Calculated properties

Q: What does DFT-PBEsol give for Zr3Ir2RhGa3 in P-62m, hexagonal?
A: The unit cell volume (Z = 1) is 150.6 Å³.